[r2SCAN] Ti3TaS6 (space group R-3): net magnetization = 0.0 μB per atom
[r²SCAN+rVV10] LuMg2O2(BO3) (space group Pbam): net magnetization = 0.0 μB per atom
[r²SCAN+U+rVV10] CsWOBr4 (space group C2): net magnetization = 0.0 μB per atom
[HSE06] La2GdAl3Te6 (space group P1): net magnetization = 0.6 μB per atom
[r²SCAN+U] Rb3Cu2O5 (space group Cmcm) (remark: the magnetic order is undecided): net magnetization = 0.1 μB per atom
[PBE0] BaY2SiO3N2 (space group Fmmm): net magnetization = 0.0 μB per atom
[OFR2] VRuFePt (space group Pmmm) (remark: doubtful): net magnetization = 0.5 μB per atom
[r2SCAN] Ta2Ru3Rh3 (space group Pmmm): net magnetization = 0.0 μB per atom
[r²SCAN+U] Ca2Mo3O8 (space group P-1): net magnetization = 0.2 μB per atom
[r²SCAN+U] Cs2Ca2NpO6 (space group C2/m): net magnetization = 0.1 μB per atom
[r²SCAN+rVV10] HgOS (space group P1): net magnetization = 0.0 μB per atom
[r2SCAN] Hf5Mn4Ir (space group P4/mmm): net magnetization = 0.0 μB per atom
[r²SCAN+rVV10] 4Hb-TaS2 (space group P63/mmc): net magnetization = 0.0 μB per atom
[r2SCAN] Nb5Mo4Fe (space group P4/mmm): net magnetization = 0.1 μB per atom
[r2SCAN] MgGa2V3O8 (space group C2/m): net magnetization = 0.0 μB per atom
[r2SCAN] Ti2Ir2Co2MgGa (space group P-4m2): net magnetization = 0.1 μB per atom